Computed values

PET-OMAD-S (machine-learned potential) predicts that In3BiSe [P21/m, no. 11] has a cell volume of 291.0 Å³ and a number of formula units Z of 2.

r2SCAN predicts that VW2Si6 [Immm, no. 71] has a cell volume of 236.7 Å³ and a number of formula units Z of 2.

MACE-MPA-0 (machine-learned potential) predicts that Ru5Ga [Cmmm, no. 65] has a volume of the unit cell of 170.0 Å³ and a number of formula units Z of 2.

PBEsol gives BaCaF2 [R-3m, no. 166] a unit cell volume (hexagonal axes, 12 atoms) of 306.5 Å³.

r²SCAN+rVV10 predicts that BeFe4S5 [P4/n, no. 85] has a cell volume V of 362.4 Å³ and a number of atoms in the cell of 20.

MACE-MPA-0 (machine-learned potential) gives Zn4Ga6AlIn5 [C2/m] a volume of the unit cell of 657.5 Å³, a number of formula units Z of 2 and a volume per atom of 20.55 Å³.

PBEsol gives Ag2ZnSc2S5 [Cm, no. 8] a conventional cell volume of 447.9 Å³, a number of formula units Z of 2 and a volume per atom of 22.39 Å³.

Stillinger-Weber (force field) predicts that zinc-blende ZnSe [F-43m] has a volume of the unit cell of 182.2 Å³, a number of atoms in the cell of 8 and a volume per atom of 22.77 Å³.